When Sc8CuC4 [I4/m] is calculated with r2SCAN meta-GGA, the plasma frequency is 1.73 eV, the rms Fermi velocity ⟨v_F²⟩^(1/2) is 2.05 ×10⁵ m/s, the product of resistivity and mean free path is 37.4 ×10⁻¹⁶ Ω m², the minimum plasma frequency is 0.84 eV, the plasma frequency along the direction where it is highest is 2.76 eV and the resistivity–mean free path product along the best axis is 16.0 ×10⁻¹⁶ Ω m².
When TlAmTe2 [R-3m] is calculated with r2SCAN+rVV10, the plasma frequency is 1.79 eV, the rms Fermi velocity ⟨v_F²⟩^(1/2) is 2.60 ×10⁵ m/s, the product of resistivity and mean free path is 42.0 ×10⁻¹⁶ Ω m², the minimum plasma frequency is 0.23 eV, the plasma frequency along the direction where it is highest is 2.18 eV and the resistivity–mean free path product along the best axis is 28.2 ×10⁻¹⁶ Ω m².
When Al2Co [Fd-3m, no. 227] is calculated with r2SCAN meta-GGA, the plasma frequency is 3.56 eV, the rms Fermi velocity ⟨v_F²⟩^(1/2) is 3.58 ×10⁵ m/s and the product of resistivity and mean free path is 14.3 ×10⁻¹⁶ Ω m².
When Ga4RuY2Ge2 [I4/mmm, no. 139] is calculated with r2SCAN meta-GGA, the plasma frequency is 3.70 eV, the rms Fermi velocity ⟨v_F²⟩^(1/2) is 5.17 ×10⁵ m/s, the product of resistivity and mean free path is 19.1 ×10⁻¹⁶ Ω m², the minimum plasma frequency is 3.08 eV, the plasma frequency along the direction where it is highest is 3.97 eV and the resistivity–mean free path product along the best axis is 16.7 ×10⁻¹⁶ Ω m².
We ran r2SCAN meta-GGA on Zr3Hf5Sc [P63/mcm, no. 193] and found that its plasma frequency is 3.07 eV, its rms Fermi velocity ⟨v_F²⟩^(1/2) is 3.86 ×10⁵ m/s, its product of resistivity and mean free path is 22.5 ×10⁻¹⁶ Ω m², its minimum plasma frequency is 2.63 eV, its plasma frequency along the direction where it is highest is 3.80 eV and its resistivity–mean free path product along the best axis is 17.4 ×10⁻¹⁶ Ω m².
We ran r2SCAN meta-GGA on Sr2PdGe2 [C2/m] and found that its plasma frequency is 2.70 eV, its rms Fermi velocity ⟨v_F²⟩^(1/2) is 3.83 ×10⁵ m/s, its product of resistivity and mean free path is 29.1 ×10⁻¹⁶ Ω m², its minimum plasma frequency is 1.15 eV, its plasma frequency along the direction where it is highest is 3.55 eV and its resistivity–mean free path product along the best axis is 17.8 ×10⁻¹⁶ Ω m².
We ran r2SCAN meta-GGA on Sc3O2S2 [C2/m, no. 12] and found that its plasma frequency is 2.50 eV, its rms Fermi velocity ⟨v_F²⟩^(1/2) is 3.11 ×10⁵ m/s, its product of resistivity and mean free path is 26.5 ×10⁻¹⁶ Ω m², its minimum plasma frequency is 1.48 eV, its plasma frequency along the direction where it is highest is 3.34 eV and its resistivity–mean free path product along the best axis is 16.5 ×10⁻¹⁶ Ω m².
We ran r2SCAN meta-GGA on Ca4RhPd3 [P4/mmm] and found that its plasma frequency is 4.16 eV, its rms Fermi velocity ⟨v_F²⟩^(1/2) is 5.94 ×10⁵ m/s, its product of resistivity and mean free path is 18.0 ×10⁻¹⁶ Ω m², its minimum plasma frequency is 4.06 eV, its plasma frequency along the direction where it is highest is 4.37 eV and its resistivity–mean free path product along the best axis is 16.2 ×10⁻¹⁶ Ω m².